First-principles data

Formula	Symmetry	Functional	Result
Ta2MoNi	P4/mmm, no. 123	HSE06	unit cell volume (Z = 1) 61.74 Å³; volume per atom 15.43 Å³
Li3Sr2Al	P63/mmc, no. 194	PBE	unit cell volume (Z = 2) 336.6 Å³; volume per atom 28.05 Å³
Nb2Pd9Te	P4/mmm, no. 123	r²SCAN	unit cell volume 191.5 Å³; number of formula units Z 1
Na5CoO4	Pmmn, no. 59	PBE	unit cell volume 290.8 Å³; number of formula units Z 2
TaNbCN	R3m, no. 160	r²SCAN	unit cell volume (hexagonal axes, 12 atoms) 132.5 Å³; volume per atom 11.04 Å³
LaYN2	C2/m, no. 12	PBE	unit cell volume (16 atoms) 268.5 Å³
FeCo2	P-1	r²SCAN	unit cell volume (Z = 2) 67.44 Å³
BaSr3SbI5	P2/m	r2SCAN+rVV10	unit cell volume 903.6 Å³; number of formula units Z 2; volume per atom 45.18 Å³
Rb2UO4	I4/mmm, no. 139	r2SCAN+rVV10	unit cell volume (Z = 2) 260.8 Å³
MgCd2Sn3O6	P4mm, no. 99	rev-vdW-DF2	unit cell volume 206.4 Å³; number of atoms in the cell 12
EuCo5	Cmcm, no. 63	r²SCAN	unit cell volume (24 atoms) 359.8 Å³
La4Zn4Ge2InSn	Imm2, no. 44	PBEsol	unit cell volume (24 atoms) 574.7 Å³